Computed values

[DFT-r2SCAN] Co3Ni2Ir4 (space group #12): magnetic moment = 9.23 μB per formula unit
[DFT-r2SCAN] Y4Hf6Ga2N5 (space group #12): net magnetic moment = 0.00 μB per formula unit
[r²SCAN+rVV10] LaAuC (space group #12): total magnetic moment per formula unit = 0.00 μB
[DFT-r2SCAN] BaCo4Pt2 (space group #147) (remark: the magnetic order is undecided): magnetic moment = 7.43 μB/formula unit
[DFT-r2SCAN] TcCo2Al4 (space group #166): magnetic moment per formula unit = 0.00 μB
[DFT-r2SCAN] NbAs2 (space group #12): total magnetic moment = 0.00 μB/formula unit
[DFT-r2SCAN] Mn(NH3)S (space group #11): magnetic moment per formula unit = 0.00 μB
[DFT (LDA)] V2FeCu5 (space group P-4m2) (remark: another spin order may be lower): magnetic moment = 0.71 μB per formula unit
[r²SCAN+rVV10] Ba3P2H2 (space group P3m1): net moment = 0.00 μB/formula unit
[DFT-PBEsol] CoPt2Ni (space group Pmmm): net magnetisation per formula unit = 3.37 μ_B
[DFT-r2SCAN] NbFeH3 (space group #63): magnetic moment per formula unit = 0.00 μB
[DFT-r2SCAN] Heusler YCu2In: net magnetic moment = 0.00 μB/formula unit
[DFT-HSE06] Gd4GaSbS9 (space group #41) (remark: in its own antiferromagnetic order): magnetic moment = 0.00 μB per formula unit
[r²SCAN+rVV10] BaNH (space group #62): net magnetic moment = 0.00 μB per formula unit
[r²SCAN+rVV10] CsGaSbBr7 (space group #36): net moment = 0.00 μB/formula unit
[r²SCAN+rVV10] K4ZnAs2 (space group R-3m): total magnetic moment = 0.00 μB per formula unit
[r²SCAN+rVV10] InAlO3 (space group #62): total magnetic moment = 0.00 μB per formula unit
[r²SCAN+U+rVV10] SnO (space group #14): magnetic moment = 0.00 μB/formula unit
[r²SCAN+D3(BJ)] TiPt3S6Te2 (space group #156): net magnetic moment = 0.43 μB per formula unit
[revPBE] inverse spinel CuFe2O4 (space group Imma): total spin moment = 0.98 μB/formula unit
[r²SCAN+rVV10] hexagonal Na3P (space group #194): total spin moment per formula unit = 0.00 μB
[DFT-r2SCAN] half-Heusler HfNiSn: net moment per formula unit = 0.00 μB
[DFT-HSE06] BaFeSO6 (space group #149) (remark: another spin order may be lower): total spin moment = 2.00 μB per formula unit
[DFT-r2SCAN] CaCu2In (space group Fm-3m): magnetic moment = 0.00 μB per formula unit
[DFT-r2SCAN] La5Bi3 (space group #193) (remark: the magnetic order is undecided): magnetic moment = 1.71 μB per formula unit
[DFT-PBEsol] UCuGe (space group #187): magnetic moment per formula unit = 2.49 μB
[DFT-r2SCAN] V3C2 (space group Cmcm): magnetic moment = 0.00 μB per formula unit
[DFT-r2SCAN] NdAgTe2 (space group P-3m1) (remark: 4f moments left out): total magnetic moment = 0.00 μB/formula unit
[r²SCAN+rVV10] SnGeS2 (space group #4): total spin moment = 0.00 μB/formula unit
[DFT-PBE] ZnMnS2 (space group #156) (remark: other calculations of this phase find no net moment): total magnetic moment per formula unit = 5.00 μB
[r²SCAN+rVV10] Ca2Zn2P2Te (space group P63/mmc): net moment per formula unit = 0.00 μB
[PBE+U] Li2V3InO8 (space group #12) (remark: another spin order may be lower): total spin moment = 4.00 μB/formula unit